Compound & Symmetry & Case & Theory & Remark & Result & experimental value \\
\hline
orthorhombic InAgTeSe & I2$_1$2$_1$2$_1$, no. 24 & - & r2SCAN+rVV10 & - & computed direct band gap 0.46 eV; computed electronic band gap E$_g$ with SOC included 0.33 eV & - \\
tetragonal diiron boride (101) & - & film 6.4 angstroms in thickness & MS2 & - & vacuum work function 4.24 eV & Fe2B (I4/mcm): work function 3.3 eV \\
tetragonal Be$_2$Cd$_3$SeTe$_4$ & I$\bar{4}$m2, no. 119 & - & DFT (PBEsol) & - & lowest optical-branch frequency at the BZ center (negative for an imaginary mode) 24.33 cm^-1 & - \\
orthorhombic Ir$_4$WTa$_3$ & Pmmm, no. 47 & - & r2SCAN meta-GGA & - & unscreened Drude ħω_p 6.14 eV; minimum principal-axis bare plasma energy ħω_p,min 5.51 eV; first (lowest) plasmon energy 13.91 eV; solar absorptance at zero transmittance 40 %; T$_{vis}$ of a 10 nm film 20 %; bandwidth of hyperbolic dispersion 0.00 eV & - \\
(H3O)HSO4 & P212121 & - & r2SCAN+rVV10 shifted to the HSE06 gap & - & direct optical absorption onset E$_{onset}$ at 1 μm⁻¹ 8.97 eV; computed absorption onset energy minus bandgap 0.99 eV; direct optical absorption onset E$_{onset}$ at 10 μm⁻¹ 9.87 eV; α$_{dir}$(589 nm) 0.00 per μm; limiting efficiency of a 0.5-micrometre-thick solar cell based on the direct absorption spectrum 0.0 % & - \\
orthorhombic InFe$_2$Sc$_8$ & Imm2, no. 44 & - & r2SCAN meta-GGA & - & plasma frequency 0.99 eV; RMS Fermi velocity 0.97 ×10⁵ m/s; ρλ 54.1 ×10⁻¹⁶ Ω m²; lowest plasma frequency ω$_p$ 0.66 eV; ω$_p$,max 1.17 eV; resistivity–mean free path product along the best axis 43.4 ×10⁻¹⁶ Ω m² & - \\
Sc10As3P3 & P-62m & - & r2SCAN meta-GGA & - & shear modulus 67.1 GPa; E 164 GPa; transverse contraction ratio 0.23; density 4.26 g/cc; bulk modulus of elasticity 98.6 GPa; universal anisotropy factor A$_U$ 0.05 & - \\
tetragonal MnVAs & P4/nmm, no. 129 & - & r2SCAN meta-GGA & - & volume dependence of the magnetic moment, ∂ln m/∂ln V 0.65; bulk modulus of elasticity 113 GPa & - \\
InAl3SbAs3 & P3m1 & +3% biaxial strain in the (10-10) plane & PET-OMat-S (machine-learned potential) & without LO-TO splitting & top zone-centre optical mode 329 cm^-1 & - \\
CaCu2O4 & Pmna & P substituting for O (site 1 of 2), 1 in 16 & HSE06 hybrid DFT & - & mean dopant–neighbour distance over the 2 closest atoms 1.508 Å; relative change in volume per atom 2.741 % & - \\
hexagonal gadolinium trihydride (GdH$_3$) & P6$_3$/mmc, no. 194 & - & r2SCAN meta-GGA & - & shear modulus 56.1 GPa; E 137 GPa; transverse contraction ratio 0.23; density 6.63 g/cc; bulk modulus of elasticity 82.9 GPa; universal anisotropy factor A$_U$ 0.66 & GdH3 (P-3c1): density 6.57 g/cm³; GdH3 (hcp, P-3c1): bulk modulus 80 GPa (pressure derivative fixed at 4, X-ray compression) \\
tetragonal ZnCdMg$_{30}$O$_{32}$ & P4/mmm, no. 123 & - & r2SCAN meta-GGA & without LO-TO splitting & top zone-centre optical mode 653 cm^-1 & - \\
triclinic ordered AgInTe$_{0.25}$Se$_{1.75}$ & P1, no. 1 & - & MACE-MPA-0 (machine-learned potential) & - & bulk modulus 36 GPa & - \\
tetragonal AgCo$_3$Ru$_2$ & P4/mmm, no. 123 & - & HSE06 hybrid DFT & doubtful: it relaxed to a cell whose proportions differ from the given one's by over 8% & V/N 14.0 A^3/atom & - \\
MgGeN2 & I-42d & - & r2SCAN meta-GGA & - & bulk modulus 164 GPa & - \\
orthorhombic Zn$_3$AuCa (110) & Cmcm, no. 63 & film 20.5 angstroms in thickness & r2SCAN meta-GGA & - & mean nearest-neighbor separation 2.649 Å; z$_{max}$ − z$_{min}$ of the slab's atomic positions 18.66 Å; separation of the closest pair of atoms 2.509 Å & - \\
Rb2UBr4F2 & C2/m & - & r2SCAN+U & - & computed energy band gap 2.08 eV & - \\
orthorhombic Pb$_4$Mn & Fmmm, no. 69 & - & WC & not the ground state & computed energy band gap 0.00 eV & - \\
Mo3RhAl4 & Cmmm & on the lattice of Ru3RhAl4 & HISS & - & computed energy band gap 0.00 eV & - \\
tetragonal ammonium tetrafluoroaluminate (NH$_4$AlF$_4$) & P4$_2$/mbc, no. 135 & (102) surface plane, terminated by half a layer of F, with HF$_2$, half a layer of F and 3 H beneath, from the bulk band edges & HSE06 hybrid DFT & - & surface electron affinity (EA) 0.98 eV & - \\
SrZrO3 & Pnma & - & r2SCAN meta-GGA & - & density 5.42 g/cc; decomposition energy (negative if stable) -38 meV atom⁻¹; crystal binding energy relative to isolated atoms 6.78 eV/atom & density 5.48 g/cm³ \\
TlAgSe & Pnma & electrons & r2SCAN + SOC & The undoped crystal's own electrons and holes change the coefficient by 10 μV/K or more up to 10¹⁹ per cm³ at 900 K, and the second set's often at heavier doping and lower temperature too. Those values hang on the gap, and on giving electrons and holes the same relaxation time. r2SCAN usually makes a gap too narrow. HSE06 gives these bands a gap of 0.99 eV & Seebeck coefficient α for a doping density of 1e+18/cm³ at 900 K -352 μV/K; Seebeck coefficient α for a doping density of 1e+19/cm³ at 900 K -419 μV/K; Seebeck coefficient α for a doping density of 1e+20/cm³ at 900 K -244 μV/K; Seebeck coefficient α for a doping density of 1e+21/cm³ at 900 K -109 μV/K & - \\
cubic RhLiNa$_2$H$_6$ & Fm$\bar{3}$m, no. 225 & - & vdW-DF3-opt1 & - & heat of formation -0.43 eV/atom & - \\
rhombohedral Al$_5$In$_2$As$_4$P$_3$ & R3m, no. 160 & - & DFT (PBEsol) & - & lowest optical-branch frequency at the BZ center (negative for an imaginary mode) 34.22 cm^-1 & - \\